DFT results

With hybrid DFT (HSE06), we obtain for CaRu2C2 in Fddd a unit-cell volume of 530.3 Å³, a number of atoms in the cell of 40 and a volume per atom of 13.26 Å³.
Calculations on half-Heusler BiMgLi with r2SCAN+rVV10 yield a unit-cell volume (Z = 4) of 306.1 Å³.
With DFT-PBEsol, we obtain for SrC$_2$ in P$\bar{6}$m2 a unit-cell volume (Z = 4) of 221.5 Å³.
With r2SCAN+rVV10, we obtain for CaP2O4F4 in C2/c a unit-cell volume (Z = 4) of 561.0 Å³.
Calculations on Ga$_3$Sc$_5$ in P6$_3$/mcm with r2SCAN+rVV10 yield a unit-cell volume (Z = 2) of 332.6 Å³ and a volume per atom of 20.79 Å³.
Calculations on Al5As2Sb3 in Imm2 with DFT (r2SCAN) yield a unit-cell volume of 533.3 Å³, a number of formula units Z of 2 and a volume per atom of 26.66 Å³.
Calculations on CuSbTe in C2/m with vdW-DF3-opt2 yield a unit-cell volume (12 atoms) of 331.3 Å³ and a volume per atom of 27.61 Å³.
With DFT (r2SCAN), we obtain for Al$_2$Mg$_4$Te$_7$ in P2$_1$ a unit-cell volume of 872.0 Å³ and a number of formula units Z of 2.
With DFT-PBEsol, we obtain for Cu2ZrSSeTe in C2/m a unit-cell volume of 527.7 Å³ and a number of atoms in the cell of 24.
Calculations on Hf$_2$CN in P$\bar{3}$m1 with DFT-PBEsol yield a unit-cell volume (4 atoms) of 47.49 Å³.
Calculations on CaCu2SiTe4 in I-42m with r2SCANh yield a unit-cell volume (Z = 2) of 471.1 Å³.
With PBEsol+D3, we obtain for InAgTe$_2$ in I$\bar{4}$2d a unit-cell volume of 507.7 Å³ and a number of atoms in the cell of 16.
Calculations on CuLaBaS$_2$Se in Cmcm with r2SCAN+D4 yield a unit-cell volume (Z = 4) of 633.4 Å³.
Calculations on Sn$_3$As$_4$ in P6$_3$/m with DFT-PBE yield a unit-cell volume (Z = 2) of 471.3 Å³ and a volume per atom of 33.67 Å³.
With DFT (r2SCAN), we obtain for Ba3Ho2P4S16 in Pbcn a unit-cell volume of 2525 Å³ and a number of atoms in the cell of 100.
With PBE+D3(BJ), we obtain for Ti$_2$Hf$_3$Te$_{10}$ in P$\bar{3}$m1 a unit-cell volume of 404.3 Å³ and a number of formula units Z of 1.